Computed values

r2SCAN+rVV10 run on P63mc PbI2(0001) [4H polytype] with a P-3m1 Mg3Sb2(0001) overlayer finished: work of separation = 0.289 J/m², shortest distance across = 3.08 Å, interface dipole = 0.0322 eV
r2SCAN+rVV10 run on Fd-3m YRh2(111) on P63/mmc MgMoN2(0001) (remark: this method failed a lab check: work of separation) finished: work of separation = 3.34 J/m²
r2SCAN+rVV10 run on I-42d AgInSe2(110) with a P-4m2 InGaAs2(100) [zincblende (110)] overlayer finished: work of separation = 1.18 J/m², shortest distance across = 2.45 Å, interface dipole = -0.14 eV
r2SCAN+rVV10 run on F-43m BeS(110) on Pna21 CdP2(010) finished: work of separation = 0.46 J/m², shortest distance across = 2.23 Å, interface dipole = 0.49 eV
r2SCAN+rVV10 run on R3m InSe(0001) with a Cmc21 Al4CO4(110) overlayer finished: work of separation = 0.266 J/m², shortest distance across = 2.68 Å, interface dipole = 0.486 eV
r2SCAN+rVV10 run on R-3c Ga2O3(01-12) with a C2/m TaSb2(20-1) overlayer (remark: this method failed a lab check: work of separation) finished: work of separation = 0.89 J/m²
r2SCAN+rVV10 run on R3c BiFeO3(11-20) with a Cmcm ZrSi2(021) overlayer (remark: this method failed a lab check: work of separation) finished: work of separation = 2.33 J/m²
r2SCAN+rVV10 run on Pt3Sn(111) on a TiO2(001) (anatase structure) substrate (remark: this method failed a lab check: a work of adhesion's change between two substrates) finished: work of separation = 0.88 J/m², work of adhesion (at most twice the metal's surface energy) = 0.88 J/m², contact angle = 119 degrees
r2SCAN+rVV10 run on P4mm PbTiO3(100) with a Pm-3n Nb3Te(111) overlayer (remark: this method failed a lab check: work of separation) finished: work of separation = 2.53 J/m²
r2SCAN+rVV10 run on C2/m Al2O3(100) with a P-4m2 AlInAs2(001) [zincblende (100)] overlayer finished: work of separation = 0.50 J/m², shortest distance across = 2.41 Å, interface dipole = 0.55 eV
r2SCAN+rVV10 run on Ni(111) on a PtSi(011) (MnP type) substrate (remark: this method failed its lab check) finished: work of separation = 3.50 J/m², work of adhesion (at most twice the metal's surface energy) = 3.50 J/m², contact angle = 65 degrees
r2SCAN+rVV10 run on R-3m Bi2Te2S(0001) with a P63/mmc Ru(0001) overlayer (remark: this method failed a lab check: work of separation) finished: work of separation = 1.58 J/m²
r2SCAN+rVV10 run on Fm-3m LaMg3(111) on P6322 BaAl2O4(0001) (remark: this method failed a lab check: work of separation) finished: work of separation = 2.57 J/m²
r2SCAN+rVV10 run on Pnma GdAlO3(100) with a P6/mmm LaGa2(10-12) overlayer (remark: this method failed a lab check: work of separation) finished: work of separation = 1.11 J/m²
r2SCAN+rVV10 run on P31c Si3N4(10-10) with an Immm Na2PtO2(010) overlayer, lattice match 2 finished: work of separation = 2.13 J/m², shortest distance across = 1.64 Å, interface dipole = -2.06 eV
r2SCAN+rVV10 run on R-3m KErTe2(0001) with a Fm-3m Xe(111) overlayer finished: work of separation = 0.151 J/m², shortest distance across = 3.70 Å, interface dipole = 0.200 eV